First-principles data

Rb4Bi3SbF16 [P1, No. 1]; PBEsol, an upper bound; E_nonpolar − E_polar 2.7 meV atom⁻¹; polarisation switching energy barrier Eb 10.4 meV atom⁻¹